At the r2SCAN meta-GGA level, Sr₄CuO₅ in Immm shows a calculated smallest direct band-gap energy E_g,dir of 1.29 eV.
According to HSE06 hybrid DFT, Pb₃Yb₄O₁₂ in P-1 has a calculated smallest direct band-gap energy E_g,dir of 2.60 eV.
According to HSE06 hybrid DFT, Mg3As2 in P42/nmc has a calculated smallest direct band-gap energy E_g,dir of 1.91 eV and a calculated electronic band gap E_g with SOC included of 1.82 eV. Experiment gives Mg3As2 (cubic, Ia-3) a band gap of 2.6 eV.
According to HSE06 hybrid DFT, Zn₂InVO₆ in C2/c has a calculated smallest direct band-gap energy E_g,dir of 4.08 eV and a calculated electronic band gap E_g with SOC included of 4.04 eV.
At the r2SCAN meta-GGA level, Ag2CoTi2S6 in C2/m shows a calculated smallest direct band-gap energy E_g,dir of 0.58 eV.
According to HSE06 hybrid DFT, C₁₀H₁₀Cl₂N₂O₈ in P2₁/c has a calculated smallest direct band-gap energy E_g,dir of 3.88 eV and a calculated electronic band gap E_g with SOC included of 3.88 eV.
At the HSE06 hybrid DFT level, Sr₂Fe(CO₃)F₅ in P2₁/c shows a calculated smallest direct band-gap energy E_g,dir of 4.04 eV.
At the HSE06 hybrid DFT level, YScS₂Br₂ in Pmm2 shows a calculated smallest direct band-gap energy E_g,dir of 3.37 eV and a calculated electronic band gap E_g with SOC included of 3.18 eV.
According to HSE06 hybrid DFT, La₂MgMnSe₅ in Cmc2₁ has a calculated smallest direct band-gap energy E_g,dir of 1.89 eV.
According to HSE06 hybrid DFT, KAgBi₂O₄ in C2/m has a calculated smallest direct band-gap energy E_g,dir of 3.03 eV and a calculated electronic band gap E_g with SOC included of 2.78 eV.
According to HSE06 hybrid DFT, CuGa2O4 in P4122 has a calculated smallest direct band-gap energy E_g,dir of 3.51 eV.
At the HSE06 hybrid DFT level, Na4SrHg3F12 in Im-3 shows a calculated smallest direct band-gap energy E_g,dir of 3.98 eV, a calculated electronic band gap E_g with SOC included of 3.87 eV and a calculated minimum vertical band gap in the presence of SOC of 3.90 eV.
According to HSE06 hybrid DFT, Pm₃Sm₅N₈ in R-3m (remark: 4f levels left out) has a calculated smallest direct band-gap energy E_g,dir of 0.64 eV.
According to HSE06 hybrid DFT, SrI2-type EuI₂ has a calculated smallest direct band-gap energy E_g,dir of 3.53 eV and a calculated electronic band gap E_g with SOC included of 3.24 eV.
According to HSE06 hybrid DFT, Ga₂TeS₂ in Cc has a calculated smallest direct band-gap energy E_g,dir of 2.71 eV, a calculated electronic band gap E_g with SOC included of 2.63 eV and a calculated minimum vertical band gap in the presence of SOC of 2.63 eV.
At the HSE06 hybrid DFT level, Nb₂O₅ in Pnma shows a calculated smallest direct band-gap energy E_g,dir of 4.46 eV. Experimentally, Nb2O5 (orthorhombic, Pbam) has a band gap of 3.5 eV.
At the r2SCANh level, orthorhombic BaH₂ shows a calculated smallest direct band-gap energy E_g,dir of 4.48 eV.
According to r2SCAN meta-GGA, K₆CaSi₈ in Pa-3 (spin-unpolarized) has a calculated smallest direct band-gap energy E_g,dir of 2.11 eV.
At the GW (G0W0@r2SCAN) level, fergusonite LuNbO₄ shows a calculated smallest direct band-gap energy E_g,dir of 5.81 eV, a quasiparticle weight at the valence band maximum of 0.77, a renormalisation factor Z at the conduction-band minimum of 0.80, a calculated electronic band gap E_g with SOC included of 5.69 eV and a calculated minimum vertical band gap in the presence of SOC of 5.78 eV.
According to HSE06 hybrid DFT, AgPaVS₄ in Imma has a calculated smallest direct band-gap energy E_g,dir of 1.58 eV and a calculated electronic band gap E_g with SOC included of 1.40 eV.
According to r2SCAN+rVV10, LiBaN in P4/nmm has a calculated smallest direct band-gap energy E_g,dir of 0.70 eV.
According to HSE06 hybrid DFT, KLiTlCl₃ in P2₁/m has a calculated smallest direct band-gap energy E_g,dir of 4.79 eV, a calculated electronic band gap E_g with SOC included of 4.55 eV and a calculated minimum vertical band gap in the presence of SOC of 4.63 eV.
According to HSE06 hybrid DFT, CdCl2-type NiO₂ has a calculated smallest direct band-gap energy E_g,dir of 2.96 eV and a calculated electronic band gap E_g with SOC included of 2.70 eV.
According to HSE06 hybrid DFT, Cs₂NbCl₆ in I4/mmm has a calculated smallest direct band-gap energy E_g,dir of 1.64 eV.
According to r2SCAN+rVV10, C₇H₁₆N₂O in P2₁2₁2 has a calculated smallest direct band-gap energy E_g,dir of 5.27 eV.
At the HSEsol level, NaSb in P21/c shows a calculated smallest direct band-gap energy E_g,dir of 1.11 eV and a crystallographic density D_x of 4.14 g cm⁻³. Measurements on it find a band gap of 0.82 eV and a density of 4.03 g/cm³ (monoclinic, calculated from crystal structure).
According to r2SCAN+rVV10, Sc(NO₃)₃ in P2₁/c has a calculated smallest direct band-gap energy E_g,dir of 3.70 eV.
According to HSE06 hybrid DFT, Cs2I4O11 in P21 has a calculated smallest direct band-gap energy E_g,dir of 4.64 eV, a calculated electronic band gap E_g with SOC included of 4.51 eV, a crystallographic density D_x of 4.58 g cm⁻³ and an energy relative to the most stable decomposition products of -25 meV atom⁻¹.
According to r2SCAN meta-GGA, CuTiTaO₅ in P2₁/c has a calculated smallest direct band-gap energy E_g,dir of 1.35 eV.
According to HSE06 hybrid DFT, LiAgSrCl₄ in Imma has a calculated smallest direct band-gap energy E_g,dir of 4.72 eV and a calculated electronic band gap E_g with SOC included of 4.66 eV.
According to HSE06 hybrid DFT, Tl2BiGaO4 in Pmn21 has a calculated smallest direct band-gap energy E_g,dir of 2.38 eV, a calculated electronic band gap E_g with SOC included of 2.09 eV and a calculated minimum vertical band gap in the presence of SOC of 2.32 eV.
At the HSE06 hybrid DFT level, Ba₄PbS₅ in I4 shows a calculated smallest direct band-gap energy E_g,dir of 3.31 eV, a calculated electronic band gap E_g with SOC included of 3.00 eV and a calculated minimum vertical band gap in the presence of SOC of 3.00 eV.